| compound | space group | system | functional | theoretical band gap [eV] |
|---|---|---|---|---|
| YLuAg2Te4 | P-3m1 | 1:1 superlattice | SCAN | 0.8 |
| HgWF6 | R-3 | - | HSE06 hybrid DFT | 1.9 |
| TaNi2Te2S | P21/m | - | HSE06 hybrid DFT | 0.0 |
| Ca2RuH6 | Fm-3m | lattice parameters set to Sr2RuH6 values | WC | 2.2 |